Calculations on Ba3V4O13 [C2/c] with DD-r2SCANH with spin-orbit coupling yield an offset of the lowest direct gap above the band gap computed with DD-r²SCANH of 0.04 eV.

Calculations on TlV3O9 [C2/c] with DD-r2SCANH with spin-orbit coupling yield an offset of the lowest direct gap above the band gap computed with DD-r²SCANH of 0.00 eV.

Calculations on Os4ZnAl6Si [P2] with DD-r2SCANH with spin-orbit coupling yield an offset of the lowest direct gap above the band gap computed with DD-r²SCANH of 0.38 eV.

Calculations on Al2Si2O7 [C2/c] with DD-r2SCANH yield an offset of the lowest direct gap above the band gap computed with DD-r²SCANH of 0.00 eV.

With DD-r2SCANH with spin-orbit coupling, we obtain for Al2GeTe [I-42d] an offset of the lowest direct gap above the band gap computed with DD-r²SCANH of 0.00 eV.

With DD-r2SCANH, we obtain for LiSi2N3 [Cmc21] an offset of the lowest direct gap above the band gap computed with DD-r²SCANH of 0.51 eV.

Calculations on GaAl4As5 [P3m1] with DD-r2SCANH with spin-orbit coupling yield an offset of the lowest direct gap above the band gap computed with DD-r²SCANH of 0.00 eV.